Computed values

CsCuThTe3 (No. 63) by r²SCAN+rVV10 -> unit-cell volume (Z = 4) 865.4 Å³
Pd4Ag3 (No. 139) by PET-OMat-S (machine-learned potential) -> unit-cell volume (14 atoms) 227.8 Å³
Mg2PdO4 (No. 65) by SCAN+rVV10 -> unit-cell volume 148.9 Å³, number of formula units Z 2
NbAgCo4 (No. 216) by TM (remark: doubtful) -> unit-cell volume (24 atoms) 298.4 Å³
Zr5GaBi2 (No. 140) by r²SCAN+rVV10 -> unit-cell volume (Z = 4) 703.0 Å³
Zr6Si (No. 12) by DFT (r2SCAN) -> unit-cell volume (Z = 16) 2426 Å³
rock-salt rubidium chloride (No. 225) by DFT (r2SCAN) -> unit-cell volume (Z = 4) 289.4 Å³
BaMgAgBi2 (I-4m2) by r²SCAN+rVV10 -> unit-cell volume 302.1 Å³, number of atoms in the cell 10
CaCo2F6 (No. 162) by r²SCAN+U -> unit-cell volume (9 atoms) 117.7 Å³
iron (No. 225) by PET-OMat-S (machine-learned potential) -> unit-cell volume 41.31 Å³, number of atoms in the cell 4
C24H20Si (No. 114) by rVV10 -> unit-cell volume 856.4 Å³, number of atoms in the cell 90
WNi4 (I4/m) by hybrid DFT (HSE06) -> unit-cell volume (10 atoms) 113.0 Å³
Sc4SbTe3 (No. 164) by r²SCAN+rVV10 -> unit-cell volume (8 atoms) 201.2 Å³, volume per atom 25.15 Å³
Zr7SnO8Se8 (R3) by r²SCANh -> unit-cell volume (hexagonal axes) 1208 Å³, number of formula units Z 3
GaGeSe (No. 164) by r²SCAN+rVV10 -> unit-cell volume 144.2 Å³, number of formula units Z 2
calcium peroxide (No. 63) by TM -> unit-cell volume (12 atoms) 166.0 Å³
W3RhAl4 (No. 65) by DFT (LDA) -> unit-cell volume (Z = 2) 230.4 Å³
BiAs2SbSe2Te4 (No. 6) by rev-vdW-DF2 -> unit-cell volume (20 atoms) 580.7 Å³
AcInAlH (P3m1) by DFT (r2SCAN) -> unit-cell volume (Z = 1) 88.48 Å³
silver antimony sulfide (No. 166) by DFT (r2SCAN) -> unit-cell volume (hexagonal axes, 12 atoms) 254.5 Å³, volume per atom 21.21 Å³
In3Al2As2Sb3 (Imm2) by DFT-PBE -> unit-cell volume (20 atoms) 618.3 Å³, volume per atom 30.92 Å³
Au3HSe2O8 (No. 2) by DFT (r2SCAN) -> unit-cell volume (Z = 1) 217.4 Å³, volume per atom 15.53 Å³
Pb5TeS4 (No. 166) by r²SCAN+rVV10 -> unit-cell volume (hexagonal axes) 831.9 Å³, number of formula units Z 3
ZrCuSiAs (P4/nmm) by PET-OMat-S (machine-learned potential) -> unit-cell volume (8 atoms) 130.3 Å³
Ba3Cu2Te4 (No. 122) by DFT-PBE -> unit-cell volume 1150 Å³, number of formula units Z 4
Mo6AlGe (Pm-3) by DFT-PBE -> unit-cell volume 122.2 Å³, number of formula units Z 1
K3ScO2I2 (No. 2) by DFT (r2SCAN) -> unit-cell volume (Z = 3) 745.2 Å³
L12 CrNi3 by OFR2 -> unit-cell volume 42.91 Å³, number of formula units Z 1
Au2InZn3 (P-4m2) by DFT (r2SCAN) -> unit-cell volume (6 atoms) 116.9 Å³, volume per atom 19.49 Å³
FePCl8 (No. 216) by DFT-PBE -> unit-cell volume (40 atoms) 1449 Å³, volume per atom 36.22 Å³
Ge2BiSbS5 (No. 8) by DFT (r2SCAN) -> unit-cell volume 444.2 Å³, number of atoms in the cell 18
CaMgZnN2 (P3m1) by hybrid DFT (HSE06) -> unit-cell volume (5 atoms) 63.10 Å³, volume per atom 12.62 Å³